Simulation summary

| Crystal | Symmetry | Theory | Elastic constant (C11) [GPa] | Elastic constant (C12) [GPa] | Elastic constant (C13) [GPa] | Elastic constant (C22) [GPa] | Elastic constant (C23) [GPa] | Elastic constant (C33) [GPa] |
|---|---|---|---|---|---|---|---|---|
| Ag₂FeSiS₄ | No. 7 | r2SCAN and HSE06 | 112 | 51.3 | 51.0 | 87.3 | 53.0 | 88.0 |